Computed values

- Cd2MgTe3 (space group Cc, #9): r²SCANh total magnetic moment 0.00 μB per formula unit
- La5ZnGa2 (space group I4/mcm): DFT (r2SCAN) total magnetic moment 1.08 μB per formula unit
- CrB-type AlZr (space group Cmcm, #63): DFT (r2SCAN) total magnetic moment 0.00 μB per formula unit
- KLaTiO4 (space group P4/nmm): DFT (r2SCAN) total magnetic moment 0.00 μB per formula unit
- PbI2 (space group R3m, #160): r²SCAN+rVV10 total magnetic moment 0.00 μB per formula unit
- Ba3AgUS6 (space group R-3c): r²SCAN+rVV10 total magnetic moment 0.00 μB per formula unit
- Pd3Mn (space group Pm-3m, #221): optB88-vdW (remark: other calculations of this phase find no net moment) total magnetic moment 4.51 μB per formula unit
- PbMgNa (space group P-62m, #189): DFT (r2SCAN) total magnetic moment 0.00 μB per formula unit
- Ti2MoHfO8 (space group Pmmm, #47): DFT-PBEsol (remark: another spin order may be lower) total magnetic moment 1.90 μB per formula unit
- orthorhombic perovskite ZrSrO3 (space group Pnma, #62): r²SCAN+rVV10 total magnetic moment 0.00 μB per formula unit
- Co2ScSi2 (space group P4/nmm, #129): DFT (r2SCAN) total magnetic moment 0.00 μB per formula unit
- FeB4O7 (space group Fdd2, #43): r²SCAN+U (remark: the magnetic order is undecided) total magnetic moment 4.00 μB per formula unit
- FeF3 (space group Immm): PBE+U total magnetic moment 0.00 μB per formula unit
- TiCo2Ge (space group Fm-3m): DFT (r2SCAN) total magnetic moment 2.0 μB per formula unit
- InCu3O6 (space group R-3m, #166): r²SCAN+rVV10 total magnetic moment 0.00 μB per formula unit
- Nb2Si3As (space group P4/nmm, #129): DFT (r2SCAN) total magnetic moment 0.00 μB per formula unit
- NaFe3Cl9 (space group Cc): r²SCAN+U+rVV10 total magnetic moment 0.00 μB per formula unit
- Li2NiRu3Si2 (space group R3m): DFT (r2SCAN) (remark: the magnetic order is undecided) total magnetic moment 0.70 μB per formula unit
- Ag2Co3Ti2 (space group R3m, #160): DFT-PBEsol (remark: doubtful: two programs disagree under PBEsol; another spin order may be lower) total magnetic moment 2.28 μB per formula unit
- Al3B8 (space group Pmmm): DFT (r2SCAN) total magnetic moment 0.00 μB per formula unit
- CrSeO3F (space group P21/c, #14): PBE+U (remark: another spin order may be lower) total magnetic moment 3.0 μB per formula unit
- Ti2Zr2ZnCa3O12 (space group P42/n, #86): DFT (r2SCAN) total magnetic moment 0.00 μB per formula unit
- GaRhV2 (space group Pmmn, #59): DFT (r2SCAN) total magnetic moment 0.00 μB per formula unit
- FeRe7 (space group Fm-3m, #225): WC (remark: another spin order may be lower) total magnetic moment 0.78 μB per formula unit